Simulation summary

Formula; Space group; Functional; Charge gap of the paramagnetic DMFT solution [eV]; Largest instantaneous local magnetic moment along one axis from DMFT [μB]; Largest screened local moment along one axis from paramagnetic DMFT [μB]
Fe₄CoNiPd₂Al₈; #156; PBEsol+DMFT at 600 K with a fixed double counting, paramagnetic; 0.0; 2.62; 2.31